Simulation summary

According to r²SCAN, BaGaF5 (C2/c) (remark: has imaginary modes) has a most negative phonon frequency of -30 cm^-1, a frequency of the highest phonon mode of 644 cm^-1 and a highest Γ-point LO phonon wavenumber of 644 cm^-1.
According to r²SCAN, Bi2SnF8 (C2/m, no. 12) (remark: has imaginary modes) has a most negative phonon frequency of -114 cm^-1, a frequency of the highest phonon mode of 459 cm^-1 and a highest Γ-point LO phonon wavenumber of 428 cm^-1.